Simulation summary

Compound  Space group  Case  Functional  Result
YIrSn  Pnma  119Sn Mössbauer spectroscopy  r²SCAN  chemical isomer shift of tin relative to SnO<sub>2</sub> or CaSnO<sub>3</sub> 1.55 mm/s; Mössbauer quadrupole splitting of tin -1.07 mm/s; EFG V<sub>zz</sub> (Sn) 12.7 ×10²¹ V/m²; EFG asymmetry (Sn) 0.33
TlY(AsO<sub>4</sub>)<sub>2</sub>  I-4m2  -  r²SCAN  electron eff. mass (ab plane) 0.35 m0; effective mass of electrons along the crystallographic c axis 0.41 m0